Computed values

LaPdZn6 (space group P4/mmm) by r²SCAN -> enthalpy of formation -0.33 eV/atom
Cs₂NaAlH₆ (space group Fm-3m) by LDA -> enthalpy of formation -0.39 eV/atom
Ra₂Cu₃O₄Cl₂ (space group I4/mmm) by r²SCAN+U -> enthalpy of formation -1.75 eV/atom
Ti3Nb2Mn3 (space group Immm) by r²SCAN -> enthalpy of formation -0.06 eV/atom
Mg₂NiPd (space group P4/mmm) by r²SCAN -> enthalpy of formation -0.40 eV/atom
G-phase Ta₆Co₁₆Ge₇ by r²SCAN -> enthalpy of formation -0.21 eV/atom
Ca₃Zn₂P₄ (space group C2/m) by r²SCAN -> enthalpy of formation -1.02 eV/atom
Al₂GaP₂As (space group I4mm) by rMS-RPBEl -> enthalpy of formation -0.18 eV/atom